DFT results

Q: What does r2SCAN+rVV10 shifted to the HSE06 gap give for C10H22Br2N2 (C2/c)?
A: The refractive index at 589 nm (along c) is 1.64, the refractive index at 589 nm (perpendicular to the bc plane) is 1.65 and the refractive index at 589 nm (along b) is 1.68.

Task: estimate the r2SCAN shifted to the HSE06 gap result for Cu2OCl2 (Fddd).
Answer: refractive index at 589 nm (along a) 2.07, refractive index at 589 nm (along b) 2.23 and refractive index at 589 nm (along c) 2.25